Calculated properties

- BaZrO3 in I4/mcm: HSEsol magnetic moment 0.00 μB per formula unit
- MoMn3Te8 in R-3m: r2SCAN+rVV10 (remark: another spin order may be lower) magnetic moment 11.43 μB per formula unit